Within r2SCAN, a Hᵢ center in scandium(III) telluride (Fddd, no. 70) (remark: may include the filling of a band) is found to have a binding energy of one added H atom of -1.33 eV.